Computed values

According to DFT (r2SCAN), W3Mn20C6 in R-3m has a bulk elastic modulus of 144 GPa.
At the DFT (r2SCAN) level, tetragonal YTi2Ir3 in P4/mmm shows a principal EFG component V_zz at the Y site of -12.8 ×10²¹ V/m², an EFG asymmetry parameter η at the Y site of 0.00, a principal EFG component V_zz at the Ti site of 1.70 ×10²¹ V/m², an EFG asymmetry parameter η at the Ti site of 0.00, a magnitude of C_Q(Ti) of 10.1 MHz and a highest-frequency Ti NQR line of 2.17 MHz.
According to DFT (r2SCAN), Ba2NiAsN in P4/mmm has an Im ε_inter at ħω = 0.5 eV of 2.4, an Im ε_inter at ħω = 0.75 eV of 2.8, an Im ε_inter at ħω = 1 eV of 3.3, an Im ε_inter at ħω = 1.25 eV of 3.7, an Im ε_inter at ħω = 1.5 eV of 3.1 and an Im ε_inter at ħω = 2 eV of 3.4.
According to r²SCAN+rVV10, BaLa4Sb5 in Immm has an average Ba Bader charge of 1.26 e, an average La Bader charge of 1.60 e and an average Sb Bader charge of -1.53 e.
At the DFT (r2SCAN) level, tetragonal YSbO4 in I41/a shows a crystallographic density D_x of 6.04 g/cm^3.
At the r²SCAN+rVV10 level, Cs2Po in Fm-3m (remark: without LO-TO splitting) shows a highest phonon wavenumber at q = 0 (without LO–TO splitting) of 64 1/cm.
According to DFT (r2SCAN), BaSrZnB2O6 in Cm has a hole effective mass (harmonic mean over directions) of 1.277 mₑ.
At the r²SCAN+rVV10 level, orthorhombic Pt3Ge2 (100) covered by antifluorite Rh2P (111) shows a work of interfacial separation of 3.00 J m-2, a shortest interfacial contact distance of 2.51 angstrom and a work function difference (Rh2P minus Pt3Ge2) of -0.40 eV.